First-principles data

When In replacing Cd in ordered Cd0.75Zn0.25O [Pmn21, No. 31] (4b site (0.25, 0.33, 0.5), under growth conditions most favorable to the defect) is calculated with r2SCAN with HSE06 band edges (remark: further charges may be stable; Its formation energy is below zero at every Fermi level, so either the crystal takes up this defect in bulk, or a competing phase that would limit it isn't listed), the E_form (EF at midgap) is -1.43 eV.

When InP3 [R-3m, No. 166] is calculated with DFT-r2SCAN, the ħω_ph at 50% of cumulative ρ(77 K) is 8.8 meV.